DFT results

| Crystal | Space group | Theory | Result |
|---|---|---|---|
| orthorhombic Sc3CoC4 | Immm | r²SCAN | magnetic moment per atom 0.00 μB/atom |
| orthorhombic IrSe2Br | Pnma | r2SCAN+D4 | formation energy from the elements -0.31 eV per atom |
| Cs2AgSbCl6 double perovskite | Fm-3m | r²SCAN | mass density 3.83 g/cc; E_compound − E_competing phases -11 meV/atom; cohesive energy (E_coh) 2.98 eV per atom |
| orthorhombic Zn3Te2I2 | Pmn21 | r2SCAN+D4 | magnetic moment per atom 0.00 μB/atom |